Crystal  Symmetry  Theory  Remark  Result
Mg3Sc6Hf2Ti  Cmmm  r2SCAN+D3(BJ)  -  unit-cell volume (24 atoms) 539.5 Å³; volume per atom 22.48 Å³
La2ScAlO6  I4/m  MACE-MPA-0 (machine-learned potential)  -  unit-cell volume 244.3 Å³; number of atoms in the cell 20
C15 HfMo2  -  r2SCAN+rVV10  -  unit-cell volume 427.2 Å³; number of atoms in the cell 24
MgTl2C2  P-3m1  revPBE  -  unit-cell volume (Z = 1) 92.02 Å³
Cd2BeO3  P-42_1m  r2SCAN  -  unit-cell volume 273.4 Å³; number of formula units Z 4
Y3Rh8Sb4  Fm-3m  r2SCAN  -  unit-cell volume (120 atoms) 2159 Å³
La3YLu2O9  P3m1  SevenNet-0 (machine-learned potential)  -  unit-cell volume (15 atoms) 222.3 Å³
2H-WSSe  -  PBE+D3(BJ)  -  unit-cell volume 111.3 Å³; number of formula units Z 2
silver zinc tin sulfide  P-42c  r2SCAN  -  unit-cell volume 366.8 Å³; number of formula units Z 2
ordered AlSb0.25As0.75  P6_3mc  r2SCAN+rVV10  -  unit-cell volume 387.7 Å³; number of atoms in the cell 16
GaAl4P5  Imm2  r2SCAN+rVV10  -  unit-cell volume 407.8 Å³; number of formula units Z 2
Ag2ScF5  Immm  r2SCAN  -  unit-cell volume (Z = 2) 230.9 Å³; volume per atom 14.43 Å³
ThNiC2  Amm2  r2SCAN  -  unit-cell volume 107.1 Å³; number of atoms in the cell 8
Ba4Sb3O10  Cm  r2SCAN  -  unit-cell volume 1109 Å³; number of formula units Z 4; volume per atom 16.31 Å³
Nb3WTi2C6  P-3m1  HSE06  -  unit-cell volume (Z = 1) 126.5 Å³
MgCo3O4  R-3m  r2SCAN  -  unit-cell volume (hexagonal axes) 221.0 Å³; number of atoms in the cell 24; volume per atom 9.210 Å³
ordered LiTa0.5Nb0.5O3  R-3  PBE  -  unit-cell volume (hexagonal axes) 324.2 Å³; number of atoms in the cell 30
Fe3NiN  Pm-3m  PBE  -  unit-cell volume (Z = 1) 53.65 Å³
TaRuAu  I4mm  MACE-MPA-0 (machine-learned potential)  -  unit-cell volume (6 atoms) 98.93 Å³; volume per atom 16.49 Å³
CaLaAuSi3  Amm2  CHGNet 0.3.0 (machine-learned potential)  -  unit-cell volume 530.0 Å³; number of formula units Z 4
MgCd3Hg2S6  P3m1  BEEF-vdW  -  unit-cell volume (12 atoms) 317.3 Å³
Ra2GaGeN  P2_1/m  r2SCAN+rVV10  -  unit-cell volume (10 atoms) 285.5 Å³
CsN3  P4/mmm  r2SCAN  -  unit-cell volume (Z = 1) 91.19 Å³; volume per atom 22.80 Å³
LiSrCo4P4  P4/mmm  r2SCAN  -  unit-cell volume (Z = 1) 143.3 Å³
magnesium scandium selenide  I-42m  r2SCAN  -  unit-cell volume 413.3 Å³; number of atoms in the cell 14
ZrSiC2  P6_3mc  PET-MAD-S 1.6 (machine-learned potential)  -  unit-cell volume (8 atoms) 107.6 Å³; volume per atom 13.45 Å³
Li2AgAl  F-43m  r2SCAN+rVV10  -  unit-cell volume 244.3 Å³; number of atoms in the cell 16; volume per atom 15.27 Å³
CdTl4P4S  R3m  LDA  -  unit-cell volume (hexagonal axes, Z = 3) 789.4 Å³
sodium zinc arsenate  I-4  HSE06  -  unit-cell volume 209.1 Å³; number of atoms in the cell 14
V5Pt4Ni  P4/mmm  r2SCAN  -  unit-cell volume 135.8 Å³; number of atoms in the cell 10
pyrite-type nickel disulfide  -  HSE06+D3  D3 may have made this false  unit-cell volume (12 atoms) 181.1 Å³; volume per atom 15.09 Å³
CsTi2As2O  I4/mcm  r2SCAN  -  unit-cell volume (24 atoms) 539.5 Å³